Simulation summary

compound; functional; remark; result
RuSi(100)/rhombohedral InSe(0001) interface; r2SCAN+rVV10; -; "separation work 0.80 J m-2; closest atomic contact across the interface 2.47 Å; interfacial dipole energy 0.32 eV"
Y6WO12(01-12)/Si(110) interface, fit 2; r2SCAN+rVV10; -; "separation work 1.70 J m-2; closest atomic contact across the interface 1.70 Å; interfacial dipole energy -2.29 eV"
Pnma GeSe(100) on F-43m InSb(110); r2SCAN+rVV10; -; "separation work 0.273 J m-2; closest atomic contact across the interface 3.14 Å; interfacial dipole energy 0.246 eV"
Fddd TiGe2(111) on Pnma TiSi(210); r2SCAN+rVV10; -; "separation work 2.43 J m-2; closest atomic contact across the interface 2.47 Å; CPD -0.0293 eV"
hexagonal MoS2(0001)/GeS(100) interface; r2SCAN+rVV10; -; "separation work 0.388 J m-2; closest atomic contact across the interface 3.33 Å; interfacial dipole energy 0.123 eV"
SnS(100)/Ba2PCl(0001) interface; r2SCAN+rVV10; -; "separation work 0.238 J m-2; closest atomic contact across the interface 3.15 Å; interfacial dipole energy -0.0378 eV"
Imm2 Cu2SnTe3(101) on P42/nmc HfO2(101); r2SCAN+rVV10; this method failed a lab check: work of separation; separation work 0.657 J m-2
LaPd3(100)/PbZrO3(001) interface; r2SCAN+rVV10; this method failed a lab check: work of separation; separation work 2.24 J m-2
TiC(100)/LuNbO4(110) interface; r2SCAN+rVV10; this method failed a lab check: work of separation; separation work 0.967 J m-2
P4/mmm NbRu(101) on R-3m SrSn2As2(0001); r2SCAN+rVV10; -; "separation work 1.80 J m-2; closest atomic contact across the interface 2.57 Å; CPD 0.79 eV"
Zr5Si3(0001)/Zn3P2(101) interface; r2SCAN+rVV10; this method failed a lab check: work of separation; separation work 2.49 J m-2
Fm-3m Al(100) on P4/mbm Mo3B2(100); r2SCAN+rVV10; -; "separation work 3.91 J m-2; closest atomic contact across the interface 2.19 Å; CPD -0.336 eV"
orthorhombic perovskite-structured LaScO3(001) with a Nb(110) overlayer; r2SCAN+rVV10; this method failed a lab check: a work of adhesion's change between two substrates; "ideal work of separation (W_sep) 2.08 J m-2; Wad (capped at 2γ_metal) 2.08 J m-2; wetting angle 99 degrees"
B-terminated CuAl2-structured Ta2B(001) with an In(101) overlayer; r2SCAN+rVV10; -; "ideal work of separation (W_sep) 2.09 J m-2; Wad (capped at 2γ_metal) 1.03 J m-2; wetting angle 0 degrees; metal–substrate distance 1.84 Å"
tetragonal YSi2(101)/ZnO(11-20) interface; r2SCAN+rVV10; this method failed a lab check: work of separation; separation work 1.84 J m-2
Fm-3m CaS(100) on P-3m1 Rb2PtC2(10-10); r2SCAN+rVV10; -; "separation work 0.198 J m-2; closest atomic contact across the interface 3.41 Å; interfacial dipole energy 0.560 eV"